Calculated properties

Electron carriers in Ba4Zr3TiO12 (I4mm) was studied in r2SCAN + SOC, where its S at carrier concentration 1e+18 cm⁻³ and T = 300 K equals -557 uV/K, its S at carrier concentration 1e+19 cm⁻³ and T = 300 K equals -363 uV/K, its S at carrier concentration 1e+20 cm⁻³ and T = 300 K equals -194 uV/K and its S at carrier concentration 1e+21 cm⁻³ and T = 300 K equals -74 uV/K.
Within r2SCAN+rVV10, Sr3P2S8 (R-3c) is found to have a largest phonon frequency in the Brillouin zone of 587 1/cm, a highest longitudinal-optic mode frequency at the Brillouin zone centre of 587 1/cm, a first moment of the normalized phonon density of states of 235 1/cm, a θD (from mean phonon frequency) of 451 K, a max. phononic bandgap width of 121 1/cm and a ZPE of 43.7 meV per atom.
Within r2SCAN + SOC, electron carriers in SrBiGaO5 (C2/c) is found to have a maximum PF/τ at 300 K of 2.5 ×10¹⁰ W/(m K² s), a maximum PF/τ at 600 K of 6.7 ×10¹⁰ W/(m K² s) and a maximum PF/τ at 900 K of 12 ×10¹⁰ W/(m K² s).
Mg16GaAl12 (Cm) was studied in DFT-r2SCAN (remark: metallic, and in good metals electrons carry most of the heat), where its bulk-to-shear modulus ratio equals 2.15, its longitudinal wave velocity equals 6.21 km s⁻¹, its shear sound velocity equals 3.33 km s⁻¹, its average sound speed v_avg equals 3.71 km s⁻¹, its Debye temp. equals 411 K and its theoretical minimum κL equals 0.99 W m⁻¹ K⁻¹.
CoTiN2 (I-42d) was studied in DFT-r2SCAN, where its highest magnetic moment on any atom equals 2.02 μ_B, its μ0M equals 0.00 T and its energy of the lowest non-ferromagnetic order relative to the ferromagnetic state equals -210 meV per magnetic atom.
Within r2SCAN+rVV10, Fm-3m Pt(100) on Pm-3m VTc(100), fit 3 is found to have an ideal work of separation (W_sep) of 5.95 J m⁻², a shortest interatomic distance across the interface of 2.38 Å and a work function difference (film minus the substrate) of 1.93 eV.
Within DFT-HSE06, AlPuO3 (Pm-3m) is found to have a theoretical minimum direct band gap of 2.79 eV.
Within DFT-r2SCAN, the (110) surface of ScHfOs2 (Fm-3m) is found to have a γ_surf of 2.6 J m⁻².